Computed values

Task: estimate the r2SCAN result for orthorhombic Ca2LaVN4 (space group Pmn21).
Answer: unit cell volume 265.1 Å³, number of atoms in the cell 16 and volume per atom 16.57 Å³

Q: What does r2SCAN give for monoclinic Sc2MoO6 (space group P21/c)?
A: The unit-cell volume (36 atoms) is 404.6 Å³.

Q: What does r2SCAN give for monoclinic HfSiO4 (space group P21/c)?
A: The volume of the conventional unit cell (Z = 4) is 246.2 Å³.

Task: estimate the SevenNet-0 (machine-learned potential) result for orthorhombic SbNbSe4 (space group Cmmm).
Answer: unit cell volume 335.0 Å³, number of atoms in the cell 12 and volume per atom 27.92 Å³

Task: estimate the PET-MAD-S 1.6+D3(BJ) (machine-learned potential) result for rhombohedral ScInAl2N4 (space group R-3m).
Answer: unit cell volume (hexagonal axes, 24 atoms) 239.0 Å³ and volume per atom 9.957 Å³

Task: estimate the r2SCAN result for monoclinic CuAu3Ge (space group P21/m).
Answer: conventional cell volume (10 atoms) 165.2 Å³

Task: estimate the PBE result for hexagonal ZnSe.
Answer: unit cell volume (4 atoms) 94.49 Å³

Q: What does PBEsol give for trigonal MgLaAu2Zn2 (space group P-3m1)?
A: The cell volume V (6 atoms) is 119.4 Å³.

Task: estimate the r2SCAN result for monoclinic Nb2O2(Se2O5)(SeO3)2 (space group Pc).
Answer: unit cell volume 553.3 Å³, number of formula units Z 2 and volume per atom 14.56 Å³

Task: estimate the PBEsol result for monoclinic Co5Pd2 (space group C2/m).
Answer: unit-cell volume 164.0 Å³ and number of atoms in the cell 14

Q: What does PBEsol give for Ba6FeCoC8 (space group P-1)?
A: The volume of the unit cell (16 atoms) is 319.6 Å³.

Q: What does r2SCAN+SOC give for tetragonal Ta5MoSi2 (space group P-4m2)?
A: The volume of the unit cell is 129.5 Å³ and the number of formula units Z is 1.